Simulation summary

| formula | space group | system | measured | functional | remark | result |
|---|---|---|---|---|---|---|
| Sr$_{2}$Hf$_{3}$O$_{8}$ | No. 12 | Hf$_\text{i}$ | - | r²SCAN with HSE06 band edges | - | number of unpaired electrons per defect of charge +4 0.00; number of unpaired electrons per defect of charge +3 1; number of unpaired electrons per defect of charge +2 0.00; number of unpaired electrons per defect of charge +1 1; number of unpaired electrons per defect of charge 0 0.00; number of unpaired electrons per defect of charge -1 1 |
| Gd3FeAlS7 | P63 | at 300 K | - | r2SCAN meta-GGA | - | cutoff frequency for 50% of the phonon heat transport in 100 nm grains 38 cm-1; cutoff frequency for 90% of the phonon heat transport in 100 nm grains 155 cm-1 |
| CGe2Si5 | I-42m | - | - | GFN1-xTB (tight binding) | - | lowest optical phonon frequency at Γ (imaginary shown as negative) 134.9 cm-1 |
| Co2AlGe2 | P-3m1 | - | - | r2SCAN meta-GGA | - | reflectivity (450 nm) 42 %; reflectivity (550 nm) 47 %; reflectivity (633 nm) 48 %; reflectivity (650 nm) 48 % |
| BaGaF$_{5}$ | No. 19 | - | - | an optimally tuned hybrid with spin-orbit coupling | - | calculated energy gap 11.49 eV |
| Cr$_{2}$Mn$_{4}$Zn$_{3}$C$_{3}$ | No. 15 | - | - | r2SCAN meta-GGA | - | g(E$_{F}$) 0.25 per eV per atom |
| PbBi2MgTi2O9 | P1 | - | - | HSEsol | - | total magnetic moment per atom 0.00 μ_B/atom |
| KBiO2 | C2/c | (100) surface, 6.4 Å film | - | MACE-MPA-0 (machine-learned potential) | - | surface energy 0.43 J/m^2 |
| Ta$_{3}$SeIBr$_{6}$ | No. 156 | - | - | r²SCAN+rVV10 | - | V/N 26.4 A^3/atom |
| HgZnS$_{2}$ | No. 31 | - | - | HSE06 hybrid DFT | - | clamped-ion dielectric permittivity ε(∞) 6.24; optical index n 2.50; birefringence 0.058; normal-incidence reflectance below the band gap 0.183; electronic polarizability 13.7 Å³ per formula unit |
| RhVO$_{4}$ | No. 30 | - | - | r2SCAN meta-GGA | - | average electron effective mass 1.90 m_e |
| TiCoGa$_{5}$ | No. 123 | - | - | r2SCAN meta-GGA | - | L* value 76; CIELAB a* (+ red, − green) 0.00; yellowness (b*) -2; chroma C* 2 |
| Na$_{4}$AlCr$_{3}$O$_{8}$ | No. 166 | - | - | r²SCAN+U shifted to the HSE06 gap | - | static refractive index n(0) 1.87; clamped-ion dielectric permittivity ε(∞) 3.49; real refractive index (589 nm) 1.90; zero-frequency electronic birefringence Δn(0) 0.123; birefringence at a wavelength of 589 nm 0.135; Abbe number (ν$_{d}$) 38 |
| Zr$_{5}$Ge$_{3}$ | No. 140 | - | - | r2SCAN meta-GGA | - | average energy of a set of vacancies 2.09 eV |
| SrPdZn$_{3}$ | No. 63 | - | - | r2SCAN meta-GGA | metallic, and in good metals electrons carry most of the heat | ratio of bulk to shear moduli (K/G) 3.69; v$_{l}$ 3.63 km/s; transverse wave speed c$_{T}$ 1.62 km/s; average elastic wave velocity v$_{m}$ 1.83 km/s; θ$_{Debye}$ 200 K; minimum lattice thermal conductivity 0.52 W/(m·K) |
| GdPa2O6 | Immm | - | - | r2SCAN meta-GGA | - | total magnetic moment per atom 0.67 μ_B/atom |
| NbTi$_{2}$Ru | No. 123 | - | - | rev-vdW-DF2 | - | V/N 15.8 A^3/atom |
| amorphous Si$_{0.37}$Sr$_{0.37}$Al$_{0.26}$O$_{x}$ | - | - | - | r²SCAN+rVV10 | a learned potential made the glass | electronic dielectric constant ε$_{el}$ 2.66; ε$_{static}$ 8.67 |
| AuSb2H4F16 | P-1 | - | - | r²SCAN+rVV10 | - | compression modulus 21 GPa |
| LaIr$_{2}$Ga$_{2}$ | No. 139 | - | - | r2SCAN meta-GGA | - | c-axis resistivity scaling figure of merit (ρ$_{0λ}$) 9.171 10⁻¹⁶ Ω m² |
| alumina(01$\bar{1}$2) [R$\bar{3}$c]/aluminum fluoride (01$\bar{1}$2) [R$\bar{3}$c] heterojunction | - | - | - | r²SCAN+rVV10 with HSE06 band edges | - | valence band step from AlF$_{3}$ to Al$_{2}$O$_{3}$ 2.19 eV; conduction band step from AlF$_{3}$ to Al$_{2}$O$_{3}$ -0.365 eV |
| SrTiO$_{3}$ | No. 194 | - | SrTiO3 (cubic perovskite, Pm-3m): smallest direct gap = 3.75 eV (Γ-Γ) | r2SCAN meta-GGA | - | calculated minimum direct energy gap 2.24 eV |
| black orthorhombic CsPbI$_{3}$ | - | structure from r2SCAN with the rVV10 vdW correction | - | HSE06 with spin-orbit coupling | - | calculated energy gap 1.18 eV |
| TiCrC | P-62m | (11-20) surface, ending in 2 Cr over 3 C | - | r2SCAN meta-GGA | - | work function φ 3.50 eV |
| Sc$_{3}$Mn$_{2}$RhGe$_{3}$ | No. 38 | - | - | r2SCAN meta-GGA | - | g(E$_{F}$) 0.40 per eV per atom |
| Cr$_{3}$Rh$_{7}$ | No. 12 | - | - | r2SCAN meta-GGA | not the ground state | calculated energy gap 0.00 eV |
| beta-Si3N4 | P63/m | B on Si's site next to Hf on Si's site | - | r2SCAN meta-GGA | - | E(d = 3.89 Å) − E(nearest pair) for q = -1 (lowest found) 0.31 eV |
| Sn(OH)Cl | No. 12 | - | - | HSE06 hybrid DFT | - | calculated energy gap 3.25 eV |
| In$_{8}$SnBi$_{2}$ | No. 71 | - | - | r2SCAN meta-GGA | - | formation enthalpy 0.04 eV/atom |
| HfFeIr$_{6}$ | No. 225 | - | - | DFT (PBEsol) | not the ground state | V/N 14.3 A^3/atom |
| Ti2CuGe | P4/mmm | -0.5% biaxial strain in the (001) plane | - | optB88-vdW | - | lowest optical phonon frequency at Γ (imaginary shown as negative) 110.7 cm-1 |
| CsLiSnF$_{6}$ | No. 149 | - | - | MVS | - | calculated smallest valence-to-conduction band gap at the same k-point 7.038 eV |